{"compound": "NaF5", "space_group": "I41/amd", "system": "P = 10 GPa", "method": "GW (G0W0 from r2SCAN)", "calculated energy gap [eV]": 2.11}
{"compound": "GaHf4N3", "space_group": "P63/mmc", "method": "r2SCAN", "bulk resistivity at room temperature [micro-ohm cm]": 36.8}